First-principles data

* Ba2LaRuO6 [No. 12]: DFT-PBE magnetic moment 0.00 Bohr magnetons per atom
* BaCuGa3 [No. 107]: r2SCAN+rVV10 magnetic moment 0.00 Bohr magnetons per atom
* YRuAsO [No. 129]: DFT-r2SCAN magnetic moment 0.00 Bohr magnetons per atom
* Li2B2TeSe3 [C2]: DFT-r2SCAN magnetic moment 0.00 Bohr magnetons per atom
* Li3Co4O8 [No. 166]: r2SCAN+U magnetic moment 0.00 Bohr magnetons per atom
* Ho2CuSb4 [Pccm]: r2SCAN+rVV10 (remark: 4f moments left out) magnetic moment 0.00 Bohr magnetons per atom
* wurtzite CoO: r2SCAN+U magnetic moment 0.00 Bohr magnetons per atom
* LaCu5Ga3 [No. 63]: DFT-r2SCAN magnetic moment 0.00 Bohr magnetons per atom
* FeTiN2 [R-3m]: r2SCAN+rVV10 magnetic moment 0.00 Bohr magnetons per atom
* Rb3AgO [No. 221]: DFT-r2SCAN magnetic moment 0.00 Bohr magnetons per atom
* Cs3PO4 [No. 44]: DFT-r2SCAN magnetic moment 0.00 Bohr magnetons per atom
* LuZnPS [No. 186]: r2SCAN+rVV10 magnetic moment 0.00 Bohr magnetons per atom
* Cs2PdCl4 [No. 123]: DFT-HSE06 magnetic moment 0.00 Bohr magnetons per atom
* KMgVO4 [No. 62]: DFT-r2SCAN magnetic moment 0.00 Bohr magnetons per atom
* TlPd2S3 [No. 164]: r2SCAN+rVV10 magnetic moment 0.00 Bohr magnetons per atom
* CsLi4Cl5 [Cmcm]: DFT-PBE magnetic moment 0.00 Bohr magnetons per atom
* BaCaZr2O6 [No. 155]: DFT-r2SCAN magnetic moment 0.00 Bohr magnetons per atom
* NaMoO3F [No. 12]: DFT-HSE06 magnetic moment 0.00 Bohr magnetons per atom
* GaPO4 [P21/c]: DFT-PBE magnetic moment 0.00 Bohr magnetons per atom
* NaAlSBr2 [Ima2]: DFT-r2SCAN magnetic moment 0.00 Bohr magnetons per atom
* OsBeB3 [No. 160]: DFT-r2SCAN magnetic moment 0.00 Bohr magnetons per atom
* Zr2ReRh [No. 225]: DFT-r2SCAN magnetic moment 0.00 Bohr magnetons per atom
* ilmenite-type MgSnO3 [R-3]: r2SCAN+rVV10 magnetic moment 0.00 Bohr magnetons per atom
* Ag2Hg7P8Br6 [No. 12]: DFT-r2SCAN magnetic moment 0.00 Bohr magnetons per atom
* CsLiCaS2 [No. 119]: DFT-r2SCAN magnetic moment 0.00 Bohr magnetons per atom
* Ba2Ag9Al8 [No. 166]: DFT-r2SCAN magnetic moment 0.00 Bohr magnetons per atom
* orthorhombic SiSe2: r2SCAN+rVV10 magnetic moment 0.00 Bohr magnetons per atom
* KIr2P2 [No. 139]: DFT-r2SCAN magnetic moment 0.00 Bohr magnetons per atom
* Li2NbH7 [No. 139]: DFT-r2SCAN magnetic moment 0.00 Bohr magnetons per atom
* ZrPb [No. 225]: r2SCAN+rVV10 magnetic moment 0.00 Bohr magnetons per atom
* La2Yb3Br12 [P-3]: DFT-PBE magnetic moment 0.00 Bohr magnetons per atom
* Li2AlSb [No. 216]: DFT-PBEsol magnetic moment 0.00 Bohr magnetons per atom